Computed values

At the PET-OMat-S (machine-learned potential) level, CaPt2GaSi in I4mm, tetragonal shows an elastic constant C11 of 132.4 GPa, an elastic constant C12 of 55.39 GPa, an elastic constant C13 of 97.13 GPa, an elastic constant C33 of 161.5 GPa and an elastic constant C44 of 50.54 GPa.
At the PET-OMAD-S (machine-learned potential) level, InAlZn2 in P4/mmm, tetragonal shows an elastic constant C11 of 79.57 GPa, an elastic constant C12 of 60.16 GPa, an elastic constant C13 of 51.72 GPa, an elastic constant C33 of 92.16 GPa and an elastic constant C44 of -7.10 GPa.
At the BEEF-vdW level, D03 Fe3Ga (remark: from a calculation that gave no moduli) shows an elastic constant C11 of 102 GPa, an elastic constant C12 of 150 GPa, an elastic constant C13 of 150 GPa, an elastic constant C33 of 102 GPa, an elastic constant C44 of 111 GPa and an elastic constant C66 of 111 GPa.
At the PET-OMAD-S+D3(BJ) (machine-learned potential) level, KIBr2 in R-3m, rhombohedral shows an elastic constant C11 of 21.23 GPa, an elastic constant C12 of 15.65 GPa, an elastic constant C13 of 8.34 GPa, an elastic constant C33 of 25.19 GPa and an elastic constant C44 of 6.54 GPa.
According to MACE-MPA-0 (machine-learned potential), Pb2In2O5 in P4/mmm, tetragonal has an elastic constant C11 of 86.64 GPa, an elastic constant C12 of 211.2 GPa, an elastic constant C13 of 61.13 GPa, an elastic constant C33 of 134.7 GPa and an elastic constant C44 of 23.75 GPa.
According to PET-OMat-S (machine-learned potential), MgTiPtIr in F-43m (remark: doubtful: the cell is unstable against strain in DFT) has an elastic constant C11 of 115.8 GPa, an elastic constant C12 of 202.3 GPa and an elastic constant C44 of 86.75 GPa.
According to HSE, AgAl4Si in P4/mmm, tetragonal has an elastic constant C11 of 75.00 GPa, an elastic constant C12 of 100.0 GPa, an elastic constant C13 of 85.32 GPa, an elastic constant C33 of 61.78 GPa and an elastic constant C44 of 30.81 GPa.